{"compound": "AgS2", "space_group": "C2/m", "system": "at 300 K", "method": "r2SCAN+rVV10", "median group speed of heat-carrying modes in the direction of poorest heat conduction [km s⁻¹]": 1.1, "median phonon lifetime (heat-carrying modes, minimum-κ direction) [ps]": 19}
{"compound": "F4ORb2V", "space_group": "Pna2_1", "method": "r2SCAN+U", "E_hull [meV atom⁻¹]": 0.0, "density ρ [g/cm3]": 3.96}
{"compound": "Ba3SrBi2O9", "space_group": "P-3m1", "system": "holes", "method": "r2SCAN + SOC", "remark": "The undoped crystal's own electrons and holes change the coefficient by 10 μV/K or more up to 10¹⁸ per cm³ at 600 K and up to 10²⁰ at 900 K, and the second set's often at heavier doping and lower temperature too. Those values, of which some even have their sign reversed, hang on the gap, and on giving electrons and holes the same relaxation time. r2SCAN usually makes a gap too narrow", "(S²σ/τ)_max at room temperature [×10¹⁰ W/(m K² s)]": 29, "(S²σ/τ)_max at T = 600 K [×10¹⁰ W/(m K² s)]": 44, "(S²σ/τ)_max at T = 900 K [×10¹⁰ W/(m K² s)]": 51}
{"compound": "Ba2CuNpS5", "space_group": "Cmc2_1", "method": "r2SCAN+rVV10", "shortest Cu–S bond length [Å]": 2.25, "shortest Np–S bond length [Å]": 2.56, "shortest Ba–S bond length [Å]": 3.02}